crystal; space group; system; theory; volume [Å^3/atom]
tetragonal Zr5Ru3; P4/mmm; uniaxial [110] strain of -1.5%; r²SCAN; 18.5